1. tetragonal Sc5Mg2Ir2Au (space group P4/mbm): r2SCAN meta-GGA energy above hull 86 meV/atom, cohesive energy 4.76 eV/atom, states at Fermi level 0.92 per eV per atom, unenhanced Sommerfeld coefficient 21.7 mJ/(mol K²), density 6.74 g/cm³, formation energy with spin-orbit coupling -0.631 eV/atom
2. rhombohedral Sr2Mg3Al (space group R-3m): r2SCAN meta-GGA energy above hull 30 meV/atom, cohesive energy 2.18 eV/atom, states at Fermi level 0.67 per eV per atom, unenhanced Sommerfeld coefficient 9.54 mJ/(mol K²), density 2.62 g/cm³
3. tetragonal Au4Be3 (space group I4/mmm): r2SCAN meta-GGA energy above hull 6 meV/atom, cohesive energy 3.70 eV/atom, states at Fermi level 0.21 per eV per atom, unenhanced Sommerfeld coefficient 3.50 mJ/(mol K²), density 14.31 g/cm³, formation energy with spin-orbit coupling -0.141 eV/atom
4. orthorhombic Ti2Cu (space group Cmcm): r2SCAN meta-GGA energy above hull 65 meV/atom, cohesive energy 4.47 eV/atom, states at Fermi level 0.97 per eV per atom, unenhanced Sommerfeld coefficient 6.87 mJ/(mol K²), density 5.81 g/cm³
5. cubic La2Bi2O7 (space group Fd-3m): r2SCAN meta-GGA energy above hull 59 meV/atom, cohesive energy 5.23 eV/atom, states at Fermi level 0.49 per eV per atom, unenhanced Sommerfeld coefficient 12.8 mJ/(mol K²), density 7.70 g/cm³, formation energy with spin-orbit coupling -2.205 eV/atom
6. monoclinic LiEuLuSe3 (space group C2/m): r2SCAN meta-GGA energy above hull 23 meV/atom, cohesive energy 4.64 eV/atom, states at Fermi level 0.16 per eV per atom, unenhanced Sommerfeld coefficient 2.34 mJ/(mol K²), density 6.54 g/cm³
7. BaRh2Ga3 (space group Cmcm): r2SCAN meta-GGA energy above hull 0.0 meV/atom, cohesive energy 4.29 eV/atom, states at Fermi level 0.39 per eV per atom, unenhanced Sommerfeld coefficient 5.58 mJ/(mol K²), density 7.86 g/cm³
8. cubic CaY3Co (space group Pm-3m): r2SCAN meta-GGA energy above hull 77 meV/atom, cohesive energy 3.80 eV/atom, states at Fermi level 1.24 per eV per atom, unenhanced Sommerfeld coefficient 14.65 mJ/(mol K²), density 3.95 g/cm³
9. triclinic MgAu8Al2 (space group P-1): r2SCAN meta-GGA energy above hull 12 meV/atom, cohesive energy 3.62 eV/atom, states at Fermi level 0.21 per eV per atom, unenhanced Sommerfeld coefficient 5.5 mJ/(mol K²), density 14.34 g/cm³, formation energy with spin-orbit coupling -0.329 eV/atom
10. Sc2CuAl (space group Fm-3m): r2SCAN meta-GGA energy above hull 43 meV/atom, cohesive energy 4.24 eV/atom, states at Fermi level 0.62 per eV per atom, unenhanced Sommerfeld coefficient 5.84 mJ/(mol K²), density 4.06 g/cm³
11. LaIr4In (space group F-43m): r2SCAN meta-GGA energy above hull 109 meV/atom, cohesive energy 6.16 eV/atom, states at Fermi level 1.14 per eV per atom, unenhanced Sommerfeld coefficient 16.08 mJ/(mol K²), density 15.57 g/cm³, formation energy with spin-orbit coupling -0.368 eV/atom
12. orthorhombic W2Co3Rh3 (space group Amm2): r2SCAN meta-GGA energy above hull 83 meV/atom, cohesive energy 5.87 eV/atom, states at Fermi level 0.68 per eV per atom, unenhanced Sommerfeld coefficient 12.88 mJ/(mol K²), density 13.64 g/cm³, formation energy with spin-orbit coupling -0.059 eV/atom
13. HgInI (space group P3m1): r2SCAN+rVV10 energy above hull 62 meV/atom, cohesive energy 1.90 eV/atom, states at Fermi level 0.02 per eV per atom, unenhanced Sommerfeld coefficient 0.18 mJ/(mol K²), density 7.11 g/cm³, formation energy with spin-orbit coupling -0.265 eV/atom
14. orthorhombic Ni5Pt6As (space group Immm): r2SCAN meta-GGA energy above hull 77 meV/atom, cohesive energy 5.13 eV/atom, states at Fermi level 0.86 per eV per atom, unenhanced Sommerfeld coefficient 24.2 mJ/(mol K²), density 15.77 g/cm³, formation energy with spin-orbit coupling -0.096 eV/atom
15. orthorhombic LaCuSi2 (space group Cmcm): r2SCAN meta-GGA energy above hull 3 meV/atom, cohesive energy 4.95 eV/atom, states at Fermi level 0.25 per eV per atom, unenhanced Sommerfeld coefficient 2.40 mJ/(mol K²), density 5.75 g/cm³
16. tetragonal BaRhB (space group P4/nmm): r2SCAN+rVV10 energy above hull 7 meV/atom, cohesive energy 5.25 eV/atom, states at Fermi level 0.25 per eV per atom, unenhanced Sommerfeld coefficient 1.80 mJ/(mol K²), density 5.67 g/cm³
17. LaAl11 (space group I41/amd): r2SCAN meta-GGA energy above hull 36 meV/atom, cohesive energy 3.75 eV/atom, states at Fermi level 0.46 per eV per atom, unenhanced Sommerfeld coefficient 13.1 mJ/(mol K²), density 3.33 g/cm³
18. hexagonal Zr6GeTe2 (space group P-62m): r2SCAN meta-GGA energy above hull 38 meV/atom, cohesive energy 5.45 eV/atom, states at Fermi level 0.70 per eV per atom, unenhanced Sommerfeld coefficient 14.76 mJ/(mol K²), density 7.42 g/cm³, formation energy with spin-orbit coupling -0.721 eV/atom
19. tetragonal PrRhIn5 (space group P4/mmm): r2SCAN meta-GGA energy above hull 0.0 meV/atom, states at Fermi level 0.26 per eV per atom, unenhanced Sommerfeld coefficient 4.34 mJ/(mol K²), density 8.19 g/cm³
20. monoclinic HfPd6Au2 (space group C2/m): r2SCAN meta-GGA energy above hull 28 meV/atom, cohesive energy 4.64 eV/atom, states at Fermi level 0.33 per eV per atom, unenhanced Sommerfeld coefficient 7.11 mJ/(mol K²), density 14.05 g/cm³, formation energy with spin-orbit coupling -0.451 eV/atom
21. monoclinic Ag3PbCl8 (space group Cm): r2SCAN+rVV10 energy above hull 60 meV/atom, cohesive energy 2.66 eV/atom, states at Fermi level 0.37 per eV per atom, unenhanced Sommerfeld coefficient 10.6 mJ/(mol K²), density 4.48 g/cm³, formation energy with spin-orbit coupling -0.712 eV/atom
22. Y5IrTe4 (space group I4/mmm): r2SCAN+rVV10 energy above hull 94 meV/atom, cohesive energy 5.34 eV/atom, states at Fermi level 0.51 per eV per atom, unenhanced Sommerfeld coefficient 12.1 mJ/(mol K²), density 6.81 g/cm³, formation energy with spin-orbit coupling -1.393 eV/atom
23. tetragonal Sr2LaFe2O7 (space group I4/mmm): r2SCAN+U energy above hull 7 meV/atom, states at Fermi level 0.08 per eV per atom, unenhanced Sommerfeld coefficient 2.2 mJ/(mol K²), density 5.85 g/cm³
24. tetragonal PdPt2Al2 (space group P4/mbm): r2SCAN meta-GGA energy above hull 77 meV/atom, cohesive energy 5.44 eV/atom, states at Fermi level 0.33 per eV per atom, unenhanced Sommerfeld coefficient 3.85 mJ/(mol K²), density 12.3 g/cm³, formation energy with spin-orbit coupling -0.882 eV/atom
25. orthorhombic Mn3Pt (space group Pmmn): r2SCAN meta-GGA energy above hull 0.0 meV/atom, cohesive energy 4.33 eV/atom, states at Fermi level 0.31 per eV per atom, unenhanced Sommerfeld coefficient 2.88 mJ/(mol K²), density 10.24 g/cm³, formation energy with spin-orbit coupling -0.483 eV/atom
26. monoclinic Sr2Ni2As2N (space group C2/m): r2SCAN meta-GGA energy above hull 27 meV/atom, cohesive energy 4.11 eV/atom, states at Fermi level 0.56 per eV per atom, unenhanced Sommerfeld coefficient 9.24 mJ/(mol K²), density 5.74 g/cm³
27. tetragonal Pt6InGe (space group P4/mmm): r2SCAN meta-GGA energy above hull 48 meV/atom, cohesive energy 5.39 eV/atom, states at Fermi level 0.50 per eV per atom, unenhanced Sommerfeld coefficient 9.52 mJ/(mol K²), density 17.99 g/cm³, formation energy with spin-orbit coupling -0.314 eV/atom
28. hexagonal Ti4SnC2Bi (space group P-6m2): r2SCAN meta-GGA energy above hull 45 meV/atom, cohesive energy 5.63 eV/atom, states at Fermi level 0.58 per eV per atom, unenhanced Sommerfeld coefficient 10.96 mJ/(mol K²), density 7.31 g/cm³, formation energy with spin-orbit coupling -0.682 eV/atom
29. tetragonal Mg4Zn3In (space group P4/mmm): r2SCAN meta-GGA energy above hull 84 meV/atom, cohesive energy 1.77 eV/atom, states at Fermi level 0.35 per eV per atom, unenhanced Sommerfeld coefficient 6.56 mJ/(mol K²), density 4.51 g/cm³
30. tetragonal Rh4Pt5 (space group I4/mmm): r2SCAN meta-GGA energy above hull 5 meV/atom, cohesive energy 5.60 eV/atom, states at Fermi level 1.48 per eV per atom, unenhanced Sommerfeld coefficient 31.41 mJ/(mol K²), density 17.42 g/cm³, formation energy with spin-orbit coupling -0.025 eV/atom
31. cubic EuMnFeCmO6 (space group F-43m): r2SCAN+U energy above hull 107 meV/atom, states at Fermi level 0.20 per eV per atom, unenhanced Sommerfeld coefficient 0.58 ×10⁻⁴ k_B/K per atom, density 8.91 g/cm³, net moment 8 μB per formula unit, formation energy with spin-orbit coupling -2.603 eV/atom
32. Ca2MgAu3Zn4 (space group P-4m2): r2SCAN meta-GGA energy above hull 52 meV/atom, cohesive energy 2.70 eV/atom, states at Fermi level 0.42 per eV per atom, unenhanced Sommerfeld coefficient 9.9 mJ/(mol K²), density 7.96 g/cm³, formation energy with spin-orbit coupling -0.505 eV/atom